With r2SCAN, we obtain for Hg2 S1 Se1 Te1 Zn1 in P2$_1$ a bulk modulus B of 53 GPa.

With r2SCAN, we obtain for Al3 Au2 Hf2 Pt1 Zr1 in Amm2 a principal component of the electric field gradient at the hafnium site of -13.7 ×10²¹ V/m², an EFG asymmetry (Hf) of 0.78, a magnitude of C$_Q$(Hf) of 1114 MHz, a highest NQR transition frequency for Hf of 223 MHz, a principal component of the electric field gradient at the zirconium site of -6.17 ×10²¹ V/m² and an EFG asymmetry (Zr) of 0.93.